compound  space group  theory  result
Fe4Co3Ni  Im-3m  r2SCAN  volume of the unit cell 182.7 Å³; number of formula units Z 2
K3Na2In4I9  I4/mmm  r2SCAN+rVV10  conventional cell volume 1438 Å³; number of atoms in the cell 36